[r2SCAN meta-GGA] NpSi (Pnma, no. 62): smallest silicon–silicon separation d_min = 2.44 angstrom, first-neighbor distance r(Np–Si) = 3.03 angstrom